Simulation summary

## Au2InGa2 (space group P63/mmc)
r²SCAN results
elastic stiffness constant C11: 109 GPa
elastic stiffness constant C12: 82.6 GPa
elastic stiffness constant C13: 69.4 GPa
elastic stiffness constant C33: 163 GPa
elastic stiffness constant C44: 31.3 GPa

## Pd6Au5Sb (space group Immm)
r²SCAN results
rigidity modulus: 38.9 GPa
Young modulus: 108 GPa
Poisson's coefficient ν: 0.39
density: 14.6 g/cc
B: 156 GPa
universal anisotropic index: 2.3

## FrAu2CuSe2 (space group C2/m), +2% uniaxial strain along [010]
GGA-PBEsol results
remark: doubtful
low-frequency dielectric constant: 8.9

## Y3MgCu8 (space group R3m)
r²SCAN results
Y 4d contribution to N(EF) in states per eV per Y atom: 1.13
Cu 3d contribution to N(EF) in states per eV per Cu atom: 0.16

## RbTl2RhBr6 (space group P21/c)
r2SCAN+rVV10 results
mean Bader basin volume V_Bader of Rb: 28.4 Å^3
mean Bader basin volume V_Bader of Tl: 31.9 Å^3
mean Bader basin volume V_Bader of Rh: 14.6 Å^3
mean Bader basin volume V_Bader of Br: 35.1 Å^3

## Mg5Te4Se (space group P3m1)
r2SCAN and r2SCAN+rVV10 results
ε∞: 4.86
vibrational part of the static dielectric constant: 2.41
refractive index: 2.20
birefringence Δn: 0.022
below-gap reflectance: 0.141
electronic contribution to the polarizability: 42.8 Å³ per formula unit

## Ba2Au3In4Sb (space group P-4m2)
r²SCAN results
wavelength of the reflectance dip: 520 nm
dip reflectivity R_dip: 51 %

## TiV4Mo (space group P21/m)
r²SCAN results
magnitude of e²qQ/h at the Mo site: 1.07 MHz
Mo NQR frequency ν_NQR (highest line): 0.299 MHz